First-principles data

We ran AM05 on elemental silicon-I and found that its volume of the conventional unit cell (8 atoms) is 160.7 Å³ and its volume per atom is 20.08 Å³. We ran rev-vdW-DF2 on rhombohedral Sb2Se2Te [R3m] and found that its volume of the conventional unit cell (hexagonal axes) is 446.4 Å³ and its number of formula units Z is 3. When orthorhombic Au2Ru2MoTa [Amm2] is calculated with hybrid DFT (HSE06), the volume of the conventional unit cell is 190.6 Å³, the number of formula units Z is 2 and the volume per atom is 15.89 Å³. When Na2SmYTe4 [P2/m] is calculated with r2SCAN+rVV10, the volume of the conventional unit cell is 252.6 Å³ and the number of formula units Z is 1. When orthorhombic SnIr3Ti3Li3Si2 [Imm2] is calculated with r2SCAN+D3(BJ)-ATM, the volume of the conventional unit cell is 331.4 Å³, the number of atoms in the cell is 24 and the volume per atom is 13.81 Å³. We ran DFT (LDA) on hexagonal magnesium monosulfide (MgS) [P63mc] and found that its volume of the conventional unit cell (Z = 6) is 269.2 Å³. We ran r2SCAN+D4 on hexagonal GaInSe2 [P63mc] and found that its volume of the conventional unit cell is 217.7 Å³, its number of atoms in the cell is 8 and its volume per atom is 27.21 Å³. When orthorhombic Hg3MgS2Se2 [Amm2] is calculated with DFT-PBEsol, the volume of the conventional unit cell (16 atoms) is 423.7 Å³. We ran PET-MAD-S 1.6 (machine-learned potential) on rhombohedral Sc2AsTe [R-3m] and found that its volume of the conventional unit cell (hexagonal axes, 12 atoms) is 275.2 Å³. When hexagonal Mg2HgS3 [P63mc] is calculated with RPBE, the volume of the conventional unit cell (12 atoms) is 303.2 Å³. We ran r2SCAN+rVV10 on orthorhombic AgRaO2 [Cmcm] and found that its volume of the conventional unit cell is 303.7 Å³ and its number of formula units Z is 4. When tetragonal ZnPbTe2 [P-4m2] is calculated with PET-OMat-S (machine-learned potential), the volume of the conventional unit cell is 152.9 Å³ and the number of formula units Z is 1.